Within r2SCAN, Au4InSn5 in Immm is found to have a permittivity at 633 nm (ε1) of -21 and a permittivity at 633 nm (ε2) of 19.